First-principles data

C12H30N4O4 in P-1 by r2SCAN+rVV10 shifted to the HSE06 gap -> static refractive index n(0) 1.58, ε_inf 2.50, refractive index at a wavelength of 589 nm 1.60, birefringence Δn at long wavelengths 0.078, birefringence value (Δn) at λ = 589 nm 0.083, νd 63